CaVSi2O6 [C2/c] by r2SCAN+U => elastic modulus c11 216 GPa, elastic modulus c12 96.0 GPa, elastic modulus c13 64.6 GPa, elastic modulus c22 171 GPa, elastic modulus c23 57.3 GPa, elastic modulus c33 273 GPa